Simulation summary

cubic Pd₃Cd [Pm3̄m, #221]
functional: PET-OMAD-S (machine-learned potential)
volume of the conventional unit cell: 61.81 Å³
number of atoms in the cell: 4

orthorhombic ordered LiGa₁.₅Al₀.₅In [Immm, #71]
functional: SevenNet-l3i5 (machine-learned potential)
volume of the conventional unit cell (16 atoms): 307.9 Å³

monoclinic Tl₂HgTe₂ [P2₁/m, #11]
functional: SG4
volume of the conventional unit cell: 307.6 Å³
number of atoms in the cell: 10

rhombohedral GeSi₄C₅ [R3m, #160]
functional: PBE
unit cell volume (hexagonal axes): 325.0 Å³
number of formula units Z: 3

tetragonal Na₂S [P4₂/mnm, #136]
functional: HSE06
volume of the unit cell (6 atoms): 164.2 Å³

Lu2AgHg [Fm-3m]
functional: PBEsol
unit cell volume (16 atoms): 357.1 Å³

monoclinic Cs₃RhF₆ [C2/m, #12]
functional: r2SCAN
unit cell volume (Z = 2): 426.2 Å³
volume per atom: 21.31 Å³

monoclinic YLuTa₂O₈ [P2, #3]
functional: MACE-MPA-0+D3(BJ) (machine-learned potential)
cell volume (Z = 1): 145.4 Å³

L12 Fe₃Ga [Pm3̄m, #221]
functional: r2SCAN
volume of the unit cell (Z = 1): 48.31 Å³
volume per atom: 12.08 Å³

CaCuO2 [P4/mmm]
functional: PBE
unit cell volume (Z = 1): 48.50 Å³
volume per atom: 12.13 Å³

Sn2GeSiO8 [Pmmm]
functional: rigid-ion Morse (force field)
cell volume V: 125.1 Å³
number of atoms in the cell: 12
volume per atom: 10.42 Å³

orthorhombic Pt₃CdO₆ [Cmmm, #65]
functional: PBEsol
volume of the conventional unit cell: 232.5 Å³
number of formula units Z: 2

GaVO4 [Cmcm]
functional: PBEsol
volume of the conventional unit cell (Z = 4): 276.6 Å³

monoclinic Ba₂Cu₂Cd₂S₅ [C2/m, #12]
functional: PBEsol
unit cell volume: 486.2 Å³
number of atoms in the cell: 22

rhombohedral La₃Ir₇Pd₂ [R3̄m, #166]
functional: SG4
cell volume V (hexagonal axes, Z = 3): 649.7 Å³

tetragonal NaBiS₂ [I4₁/amd, #141]
functional: r2SCAN+rVV10
unit-cell volume (16 atoms): 366.9 Å³